Calculated properties

MoCr3Rb2F12 (No. 12) by HSE06 → calculated single-spin-channel band gap 4.22 eV
vysotskite (PdS) by vdW-DF2 → calculated band-gap energy 0.00 eV [lab value: band gap = 1.6 eV (approximate, n-type)]
TiSr6O8 (No. 225) by PBEsol → volume 16.6 Å³ per atom
MnCuYGe2 (No. 119), [110] axis strained uniaxially by +0.75% by PBEsol → lowest zone-centre optic mode frequency (negative when imaginary) 103.9 cm^-1
SrB2PbO6 (No. 148), (0001)-plane biaxial strain: +1.5% by r2SCAN → strain energy Es 3.230 meV per atom, mean in-plane normal stress in the tension-positive convention 2.849 GPa
BiPbO2I (No. 107) by r2SCAN → mass density 8.42 g/cc, formation energy with respect to competing phases 17 meV per atom, cohesive energy per atom 3.62 eV/atom
ZnCd4Se5 (No. 160), point defect H_i, growth conditions most conducive to defect formation by r2SCAN+rVV10 with HSE06 band edges → formation energy for EF in the middle of the band gap 1.54 eV
ScNi3Zn9 (C2/m) by r2SCAN → imaginary part of the interband dielectric function at 3 eV 14, imaginary part of the interband dielectric function at 5 eV 7.4
Ga2Mg3Br8 (No. 12) by r2SCAN+rVV10 shifted to the HSE06 gap → n(0) 1.95, optical permittivity ε_opt 3.80, index of refraction at 589 nm 2.01, long-wavelength refractive-index anisotropy 0.054, birefringence at 589 nm 0.063, Abbe value 21
Ta4CN (C2/m) by r2SCAN → rms atomic displacement of tantalum per Cartesian direction at 0 K 0.026 Å, rms atomic displacement of carbon per Cartesian direction at 0 K 0.048 Å, rms atomic displacement of nitrogen per Cartesian direction at 0 K 0.049 Å
Y3AlSe2 (Immm), (001) surface, 19.0 Å film by HSE06 (remark: doubtful) → electron work function 2.68 eV
BeZnSe2 (No. 26), (110) slab, BeZnSe2-terminated, with BeZnSe2 beneath, from the bulk band edges by r2SCAN → surface ionization energy 5.90 eV